* wurtzite-derived Zn3MoN4, (001) biaxial strain, ε = -1%: r²SCAN maximum first-shell bond length around molybdenum 1.870 angstrom, relative change in the (001) interplanar spacing 0.776 %
* HfMoGe in Pnma, +0.5% biaxial strain in the (010) plane: r²SCAN maximum first-shell bond length around molybdenum 2.752 angstrom, relative change in the (010) interplanar spacing -0.574 %